BaLaCuSe2S (space group Cmcm, no. 63), hole transport by r²SCAN with spin–orbit coupling => maximum S²σ/τ at room temperature for abs(S) ≥ 100 μV/K 7.4 ×10¹⁰ W/(m K² s)
half-Heusler TaRhSn, (331) slab, terminated by a half-occupied layer of Ta over Rh by DFT (r2SCAN) => vacuum work function 4.5 eV
LaCrF6 (space group R-3m, no. 166) by r²SCAN+U => mean Cr spin moment together with the spin it induces in its surroundings 3 μB
Ti3Sn7O20 (space group Cmmm, no. 65), N_O, Wyckoff site 4h, x = 0.19, y = 0, z = 0.5 by r²SCAN with HSE06 band edges => unpaired electron count at charge 0 1, unpaired electron count at charge -1 0.00
Rb2KAu3Bi2 (space group R-3m, no. 166), under 2 GPa pressure by DFT-LDA => cell volume per atom 28 Å3/atom
La2YP3 (space group P-3m1) by r²SCAN+rVV10 => interband absorption onset energy 0.34 eV, fraction of incident sunlight absorbed by an opaque specimen 65 %, luminous transmittance of a 10 nm thick film 45 %, bandwidth of hyperbolic dispersion 0.00 eV, mean ε2 over 800–2500 nm (interband only, no Drude term) 9.4
NiSb on diamond(110) by DFT (r2SCAN) => interface energy E_int 4.31 J/m^2
NaGaSbH (space group P3m1) by r²SCAN shifted to the HSE06 gap => calculated absorption onset relative to the band gap 0.39 eV, absorption coefficient at 589 nm from direct transitions 4.1 per μm, theoretical maximum power conversion efficiency of a 0.5 μm thick solar cell from direct absorption 19.4 %
urusovite CuAlO(AsO4) by DFT (r2SCAN) => 4p orbital population per As atom (occupied states) 1.2, As 4p-band center vs. VBM (occupied states) -5.66 eV, 2p orbital population per O atom (occupied states) 5.1, O 2p-band center vs. VBM (occupied states) -3.29 eV
InNbTe2 (space group P-6m2) by r²SCAN+rVV10 => calculated density 6.74 g/cm^3
Ba2CaMgGe2 (space group Pmc21) by hybrid DFT (HSE06) => calculated band-gap energy 0.6 eV
LiAcBiH (space group P3m1, no. 156) by r²SCAN shifted to the HSE06 gap => calculated absorption onset relative to the band gap 0.51 eV, optical absorption edge at 10 μm⁻¹ (direct transitions only) 2.55 eV, absorption coefficient at 589 nm from direct transitions 0.20 per μm, theoretical maximum power conversion efficiency of a 0.5 μm thick solar cell from direct absorption 14.2 %
CsKZn2Cl6 (space group C2/c) by r²SCAN+rVV10 => energy separation ΔE to the next valence band 0.00 eV
DyNiBi (space group F-43m), holes by r²SCAN with spin–orbit coupling (remark: The undoped crystal's own electrons and holes change the coefficient by 10 μV/K or more up to 10¹⁸ per cm³ at 300 K, up to 10¹⁹ at 600 K and up to 10²⁰ at 900 K, and the second set's often at heavier doping and lower temperature too. Those values, of which some even have their sign reversed, hang on the gap, and on giving electrons and holes the same relaxation time. In the DFT code and without spin-orbit coupling, HSE06 gives these bands a gap of 0.31 eV) => highest power factor normalised by the relaxation time at room temperature 6.0 ×10¹⁰ W/(m K² s), highest power factor normalised by the relaxation time at 600 K 17 ×10¹⁰ W/(m K² s), highest power factor normalised by the relaxation time at 900 K 30 ×10¹⁰ W/(m K² s)
Mg3TeSe2 (space group Cc, no. 9), vanadium atom occupying a Mg lattice site, 4a site at x = 0.03, y = 0.41, z = 0.02, growth conditions giving the lowest defect formation energy by r²SCAN+rVV10 with HSE06 band edges => ΔH_f (E_F = E_VBM + E_g/2) 1.20 eV
MgRu6P4 (space group P-6m2, no. 187) by DFT (r2SCAN) (remark: metallic, and in good metals electrons carry most of the heat) => κ_e (Wiedemann–Franz, 300 K) 17 W m-1 K-1, B/G ratio 2.47, longitudinal sound velocity 6.72 km s⁻¹, speed of sound (transverse waves) 3.45 km s⁻¹, mean sound speed 3.86 km s⁻¹, Debye temperature 482 K, minimum lattice thermal conductivity 1.3 W m-1 K-1
Sc4FePt3 (space group P4/mmm, no. 123) by DFT (r2SCAN) => (V_xx − V_yy)/V_zz at the Fe site 0.00
DyTiSbO6 (space group P312, no. 149) by r²SCAN+rVV10 (remark: 4f moments left out) => magnetization M 0.0 μ_B/atom
beta-bismuth oxide by DFT (PBEsol) => calculated smallest valence-to-conduction band gap at the same k-point 1.380 eV [experimental value: band gap = 2.58 eV (β, tetragonal)]
In7P3As4 (space group R3m, no. 160) by DFT (PBEsol) => bulk elastic modulus 60 GPa
LaMn3Ga4O12 (space group Im-3, no. 204) by r²SCAN+U => largest sphere-integrated spin magnetic moment 3.37 μB
RhIn3 (space group P42/mnm), neutral In vacancy, site 4c at 0 0.5 0, In-rich by DFT (r2SCAN) => E_f 0.8 eV
YTeF (space group C2/m, no. 12) by PET-MAD-S 1.6 (machine-learned potential) => cell volume per atom 24 Å3/atom
Fe2Rh5Ge (space group Pbam, no. 55) by DFT (r2SCAN) => d_NN(Rh–Ge) 2.47 Å, d_NN(Fe–Rh) 2.56 Å